Calculated properties

Calculations on La2YFe9 [R-3m] with r2SCAN with spin–orbit coupling yield a MAE of -0.066 meV per magnetic atom and a magnetic polarization J (spin only) of 1.22 T.

Calculations on FePt₂Ag [R3̄m] with r2SCAN with spin–orbit coupling yield a MAE of -0.44 meV per magnetic atom and a magnetic polarization J (spin only) of 0.73 T.

With r2SCAN with spin–orbit coupling, we obtain for CaMn(SO4)2 [C2/m] a MAE of 0.021 meV per magnetic atom.